Calculated properties

formula; symmetry; system; functional; remark; barrier to splitting adsorbed NH3 in r2SCAN [eV]; transition-state energy for splitting NH3 in r2SCAN [eV]
CsCl-type LaZn; Pm-3m; (211) surface; r²SCAN; on (211), next to La; 0.56; -0.236